Q: What does r²SCAN give for AlCo4Fe3 (#123)?
A: The square root of the per-axis mean-square displacement (MSD) of Fe at 0 K is 0.037 Å, the square root of the per-axis mean-square displacement (MSD) of Co at 0 K is 0.037 Å and the square root of the per-axis mean-square displacement (MSD) of Al at 0 K is 0.046 Å.

Q: What does r²SCAN give for BiO4Sc (#13)?
A: The square root of the per-axis mean-square displacement (MSD) of Bi at 0 K is 0.027 Å, the square root of the per-axis mean-square displacement (MSD) of Sc at 0 K is 0.041 Å and the square root of the per-axis mean-square displacement (MSD) of O at 0 K is 0.056 Å.

Q: What does r²SCAN give for Nb4NiSi (#124)?
A: The square root of the per-axis mean-square displacement (MSD) of Nb at 0 K is 0.035 Å, the square root of the per-axis mean-square displacement (MSD) of Ni at 0 K is 0.037 Å and the square root of the per-axis mean-square displacement (MSD) of Si at 0 K is 0.044 Å.

Task: estimate the r²SCAN result for CuMg3S8Sn2 (#44).
Answer: square root of the per-axis mean-square displacement (MSD) of Cu at 0 K 0.051 Å, square root of the per-axis mean-square displacement (MSD) of Mg at 0 K 0.059 Å, square root of the per-axis mean-square displacement (MSD) of Sn at 0 K 0.039 Å and square root of the per-axis mean-square displacement (MSD) of S at 0 K 0.052 Å